Calculated properties

PdAgTl2Cl6 (Fm-3m), neutral Tl vacancy, 40-atom cell by HSE06 hybrid DFT (remark: doubtful: the run may have ended in a false, metastable or unconverged electronic or spin state) => near-Fermi-level density of states (DOS, window half-width ≈ 0.4 eV) 0.217 states/eV per atom
Fr2NaBi intermetallic (P63/mmc) by r²SCAN+rVV10 => mean Bader basin volume V_Bader of Fr 50.1 Å³, mean Bader basin volume V_Bader of Na 14.8 Å³, mean Bader basin volume V_Bader of Bi 76.5 Å³
yttrium manganese oxide YMn7O12 (Im-3) by r²SCAN+U => λ at the reflectance dip 620 nm, reflectance at the dip 5 %
Pt(110) grown on B6As(01-12) by r²SCAN+rVV10 (remark: this method failed a lab check: work of separation) => work of separation per unit area 3.46 J m-2
UV2 intermetallic (Fd-3m), +4.5% strain applied along the [001] axis by GGA-PBEsol => lowest zone-center optical phonon frequency (negative if imaginary) 79.61 cm⁻¹
Y4CNS2 (P2/m) by r2SCAN meta-GGA => unscreened free-carrier plasma energy ħω_p 4.02 eV, lowest bare plasma energy over all polarisations 3.75 eV, energy of the lowest-lying plasmon 1.37 eV, extent of the optically clear region above the plasmon energy 0.41 eV, solar absorptance of an opaque sample 62 %, daylight transmittance of a 10 nm film 62 %
Sc10Sb3As5Se2 (Pm) by r2SCAN meta-GGA => near-Fermi-level density of states (DOS, window half-width ≈ 0.4 eV) 0.280 states/eV per atom, formation energy referenced to the I4/m phases of Sc5Sb4Se and Sc5As4Se 27.28 meV atom⁻¹
silver cadmium gallium telluride AgCd2GaTe4 (I-42m) by evGW0@PBEsol => computed electronic band gap 1.19 eV